Q: What does r2SCAN give for rhombohedral AgBr2Cs (space group R-3m)?
A: The conventional cell volume (hexagonal axes) is 404.7 Å³ and the number of atoms in the cell is 12.

Q: What does MS-PBEl give for orthorhombic AgAuZr2 (space group Cmmm)?
A: The volume of the unit cell (Z = 2) is 155.0 Å³.

Task: estimate the PBEsol result for NbCu (space group R-3m).
Answer: unit-cell volume (hexagonal axes) 88.95 Å³ and number of atoms in the cell 6

Task: estimate the MACE-MPA-0 (machine-learned potential) result for ScGa2AlO6 (space group C2/c).
Answer: conventional cell volume 443.4 Å³ and number of atoms in the cell 40

Task: estimate the rVV10 result for W2ReS5Te (space group Cm).
Answer: cell volume (Z = 2) 362.1 Å³ and volume per atom 20.12 Å³

Task: estimate the HSEsol result for perovskite barium zirconium sulfide.
Answer: unit cell volume (Z = 4) 485.6 Å³

Q: What does vdW-DF3-opt2 give for chalcopyrite copper gallium sulfide?
A: The unit cell volume (Z = 4) is 300.8 Å³.

Task: estimate the GFN1-xTB (tight binding) result for monoclinic As2Ga6P3Sb (space group Cm).
Answer: unit-cell volume 574.0 Å³, number of atoms in the cell 24 and volume per atom 23.92 Å³

Q: What does r2SCAN+rVV10 give for cubic Pb2Rb2Se3 (space group I2_13)?
A: The unit cell volume (28 atoms) is 1075 Å³.

Q: What does r2SCAN give for La4Ge2Bi (space group I-42d)?
A: The cell volume V (28 atoms) is 878.9 Å³.

Q: What does HSE06 give for tetragonal Ni2ScZn (space group P4/mmm)?
A: The cell volume V is 54.91 Å³ and the number of formula units Z is 1.

Q: What does r2SCAN give for cubic CaO3W (space group Pm-3m)?
A: The unit cell volume (5 atoms) is 61.62 Å³ and the volume per atom is 12.32 Å³.